Simulation summary

When Pb4HgTe5 (space group I4/mmm) is calculated with DFT-PBEsol, the unit cell volume (20 atoms) is 644.9 Å³ and the volume per atom is 32.25 Å³. We ran DFT-r2SCAN on Ba5Sr4 (space group I4/mmm) and found that its volume of the conventional unit cell (18 atoms) is 1094 Å³. We ran DFT-r2SCAN on KYRuH6 (space group F-43m) and found that its conventional cell volume is 386.6 Å³ and its number of atoms in the cell is 36. We ran mBEEF on ε-Au3In and found that its unit cell volume (Z = 2) is 143.1 Å³. We ran optPBE-vdW on CsRbAu2O4 (space group Amm2) and found that its cell volume V is 379.0 Å³ and its number of formula units Z is 2. When NaB2AsO6 (space group P1) is calculated with DFT-r2SCAN, the unit-cell volume (Z = 2) is 220.6 Å³. When HfPdP (space group P-62m) is calculated with TM, the unit cell volume is 138.2 Å³, the number of formula units Z is 3 and the volume per atom is 15.35 Å³. When orthorhombic bismuth iron oxide is calculated with DFT-HSE06, the unit-cell volume is 238.0 Å³ and the number of formula units Z is 4.